Computed values

We ran DFT-PBEsol on Al₂Sc₂YN₅ (R3m, rhombohedral) and found that its cell volume (hexagonal axes) is 319.5 Å³ and its number of atoms in the cell is 30.
We ran CHGNet 0.3.0 (machine-learned potential) on tetragonal Fe₂BaAs₂ (I4/mmm, tetragonal) and found that its cell volume is 201.2 Å³ and its number of formula units Z is 2.
We ran MACE-MPA-0 (machine-learned potential) on Li₂Si (R3̄m, rhombohedral) and found that its cell volume (hexagonal axes) is 306.7 Å³ and its number of atoms in the cell is 18.
We ran PET-OMAD-S (machine-learned potential) on TaHf₂C₃ (Immm, orthorhombic) and found that its cell volume is 140.7 Å³ and its number of atoms in the cell is 12.
When HfGeO₄ (P4̄2₁m, tetragonal) is calculated with DFT-PBE, the cell volume is 134.2 Å³ and the number of formula units Z is 2.
When ordered Hg₀.₅Zn₀.₅Se₀.₅Te₀.₂₅S₀.₂₅ (R3m, rhombohedral) is calculated with DFT-PBE, the cell volume (hexagonal axes, 24 atoms) is 663.8 Å³.
We ran SevenNet-0 (machine-learned potential) on MnPt3Ga2 (P-3m1) (remark: not the ground state) and found that its cell volume is 91.58 Å³ and its number of atoms in the cell is 6.
We ran MS1 on MgGeP2 (I-42d) and found that its cell volume is 353.9 Å³ and its number of formula units Z is 4.
We ran PET-OMat-S (machine-learned potential) on Pt₃Co₂Fe (C2/m, monoclinic) and found that its cell volume (Z = 2) is 163.9 Å³.
When Hg2Zn3STe4 (R3m) is calculated with HISS, the cell volume (hexagonal axes) is 870.2 Å³ and the number of formula units Z is 3.
We ran DFT-HSE06 on Al5N3As2 (C2) and found that its cell volume is 284.7 Å³ and its number of formula units Z is 2.
We ran PET-OMAD-S (machine-learned potential) on MoRe₃O₁₂ (P4/mmm, tetragonal) and found that its cell volume (16 atoms) is 212.4 Å³.
We ran DFT-r2SCAN on Y2AgZn4Ga3 (P-4m2) and found that its cell volume is 182.6 Å³ and its number of atoms in the cell is 10.
We ran r²SCAN+D4 on BiLaO₂Br₂ (P2₁/m, monoclinic) and found that its cell volume (12 atoms) is 260.2 Å³ and its volume per atom is 21.68 Å³.
When RbCsSiS₃ (C2/m, monoclinic) is calculated with r²SCAN+rVV10, the cell volume (Z = 4) is 736.3 Å³ and the volume per atom is 30.68 Å³.
We ran r²SCAN+D4 on ordered CdS₀.₅Se₀.₅ (I4̄2d, tetragonal) and found that its cell volume is 427.9 Å³ and its number of atoms in the cell is 16.
When AuFeSb₄ (P2/m, monoclinic) is calculated with DFT-PBEsol, the cell volume (6 atoms) is 134.6 Å³.
We ran r²SCAN+rVV10 on Bi₃La₆Sb₂Se (C2/m, monoclinic) and found that its cell volume is 827.0 Å³ and its number of atoms in the cell is 24.
When Ir3AuSn4 (Pmn21) is calculated with DFT-r2SCAN, the cell volume (16 atoms) is 322.2 Å³.
When B3 MgTe is calculated with DFT-PBE, the cell volume (8 atoms) is 274.9 Å³.
When cubic Laves phase Pt₂La is calculated with DFT-PBEsol, the cell volume is 465.0 Å³ and the number of formula units Z is 8.
When Bi₂HgF₈ (C2/m, monoclinic) is calculated with DFT-r2SCAN, the cell volume (Z = 2) is 341.3 Å³.
We ran DFT-r2SCAN on InGaN2 (P2/m) and found that its cell volume (12 atoms) is 132.6 Å³.
We ran r²SCAN+SOC on AlMg₃Ba₂ (R3̄m, rhombohedral) and found that its cell volume (hexagonal axes) is 568.7 Å³ and its number of formula units Z is 3.
We ran DFT-r2SCAN on Mo₂WN₃ (P6̄m2, hexagonal) and found that its cell volume (12 atoms) is 120.5 Å³ and its volume per atom is 10.05 Å³.
When MnSr₂TeO₆ (I4/m, tetragonal) is calculated with DFT-PBEsol (remark: not the ground state), the cell volume is 255.7 Å³ and the number of atoms in the cell is 20.
When InGa5NP4As (R3) is calculated with r²SCAN+D3(BJ)-ATM, the cell volume (hexagonal axes) is 702.2 Å³, the number of formula units Z is 3 and the volume per atom is 19.51 Å³.
We ran r²SCAN+rVV10 on WMn₂O₆ (P3̄1c, trigonal) and found that its cell volume is 190.3 Å³ and its number of formula units Z is 2.
When trigonal Te (P3₁21, trigonal) is calculated with DFT-r2SCAN, the cell volume (3 atoms) is 108.3 Å³ and the volume per atom is 36.09 Å³.
When Ti₂ZrSSe₅ (P3m1, trigonal) is calculated with r²SCAN+rVV10, the cell volume is 205.3 Å³ and the number of formula units Z is 1.
When AuCo₃Fe₈ (P4/nmm, tetragonal) is calculated with DFT-r2SCAN, the cell volume (24 atoms) is 289.4 Å³ and the volume per atom is 12.06 Å³.
We ran DFT-HSE06 on GaSc₄N₅ (R3̄m, rhombohedral) and found that its cell volume (hexagonal axes) is 327.0 Å³, its number of formula units Z is 3 and its volume per atom is 10.90 Å³.